Calculated properties

1. tetragonal Cs4 N6 Pt1 [I-42d]: r²SCAN+rVV10 cell volume 1164 Å³, number of formula units Z 4, volume per atom 26.46 Å³
2. rhombohedral F6 Ir1 Y1 [R-3]: LC-ωPBE volume of the unit cell (hexagonal axes, Z = 3) 406.7 Å³
3. Sc4InN5 [I4/mmm]: PET-OMat-S+D3(BJ) (machine-learned potential) unit cell volume 230.8 Å³, number of formula units Z 2
4. monoclinic Mg2 O4 Ti1 [C2/m]: DFT-LDA cell volume 157.4 Å³, number of atoms in the cell 14
5. rhombohedral Rh1 Sc3 Zn8 [R3m]: r2SCAN meta-GGA volume of the unit cell (hexagonal axes, Z = 3) 559.4 Å³
6. trigonal Ga1 In1 P2 [P3m1]: DFT (PBEsol) conventional cell volume 90.75 Å³, number of atoms in the cell 4
7. Ce2HfVN5 [Cmc21]: r2SCAN meta-GGA unit cell volume 462.2 Å³, number of formula units Z 4
8. tetragonal Ag5 Cu1 Pt2 [I4/mmm]: r2SCAN meta-GGA unit cell volume (16 atoms) 255.9 Å³
9. rhombohedral Mn1 Se1 Te1 Zn1 [R-3m]: PET-OMat-S (machine-learned potential) volume of the unit cell (hexagonal axes, 24 atoms) 522.5 Å³, volume per atom 21.77 Å³
10. SrPbTi2O6 [Amm2]: r2SCAN meta-GGA volume of the unit cell (20 atoms) 248.0 Å³, volume per atom 12.40 Å³
11. orthorhombic Ba1 O5 Tm2 Zn1 [Pnma]: HSEsol unit-cell volume 465.1 Å³, number of atoms in the cell 36, volume per atom 12.92 Å³
12. monoclinic Ge1 Sn1 Te3 [P21/c]: r2SCAN meta-GGA volume of the conventional unit cell (20 atoms) 702.4 Å³, volume per atom 35.12 Å³
13. monoclinic P2 S6 Sn2 [Pc]: r²SCAN+rVV10 cell volume (Z = 2) 467.0 Å³, volume per atom 23.35 Å³
14. orthorhombic Nb2 O8 Ti1 V1 [C222]: DFT (PBEsol) unit-cell volume (24 atoms) 289.1 Å³
15. YAl5N6 [P-3m1]: r2SCAN meta-GGA unit-cell volume 110.8 Å³, number of formula units Z 1
16. orthorhombic B2 Sc1 Ta1 [Pmn21]: PET-OMAD-S (machine-learned potential) unit cell volume 94.38 Å³, number of formula units Z 2, volume per atom 11.80 Å³
17. cubic C4 Si3 W1 [P-43m]: DFT (PBE) unit cell volume 92.90 Å³, number of atoms in the cell 8, volume per atom 11.61 Å³
18. Th2Cu7Al3 [P2/m]: r2SCAN meta-GGA unit-cell volume (12 atoms) 193.0 Å³
19. orthorhombic Cl2 Zn1 [Pnma]: r2SCAN meta-GGA unit cell volume (12 atoms) 253.9 Å³
20. trigonal Al1 In5 N3 Sb3 [P3m1]: r2SCAN meta-GGA volume of the unit cell 272.4 Å³, number of atoms in the cell 12
21. Rb2Au3 [R-3m]: r2SCAN meta-GGA volume of the unit cell (hexagonal axes) 1606 Å³, number of formula units Z 9
22. cubic Ca1 Ni1 O2 [Fd-3m]: r²SCAN+U cell volume V 714.2 Å³, number of formula units Z 16
23. monoclinic N3 Sr2 V1 [C2/c]: HSE06 hybrid DFT cell volume (Z = 8) 766.0 Å³, volume per atom 15.96 Å³
24. tetragonal Nb1 Pt5 Si1 [P4/mmm]: DFT (PBEsol) cell volume 107.4 Å³, number of atoms in the cell 7
25. Rb5PF2 [P4/mmm]: DFT (PBEsol) volume of the conventional unit cell (Z = 1) 300.8 Å³
26. rock-salt PbTe [Fm-3m]: r²SCAN+SOC unit cell volume (8 atoms) 277.9 Å³
27. 1T-TaSe2: r²SCAN+rVV10 conventional cell volume 66.78 Å³, number of atoms in the cell 3, volume per atom 22.26 Å³
28. tetragonal Ir1 La1 P1 Si1 [P4/nmm]: r2SCAN meta-GGA volume of the conventional unit cell (8 atoms) 163.0 Å³
29. Cu3Ga [Fm-3m]: AM05 unit cell volume 192.9 Å³, number of atoms in the cell 16
30. orthorhombic Nb1 Sn5 [Pmma]: r2SCAN meta-GGA volume of the conventional unit cell 297.4 Å³, number of atoms in the cell 12
31. MgZnSi [F-43m]: PET-OMAD-S (machine-learned potential) unit cell volume 210.3 Å³, number of formula units Z 4, volume per atom 17.53 Å³
32. trigonal Cd2 Se3 Zn1 [P3m1]: HSE06 hybrid DFT conventional cell volume 162.0 Å³, number of formula units Z 1